Simulation summary

NaBa2BiO (space group P4/mmm) was studied in PBEsol, quasi-harmonic to first order, at constant pressure, where its constant-pressure heat capacity at 300 K calculated with PBEsol equals 124.5 J/(mol K).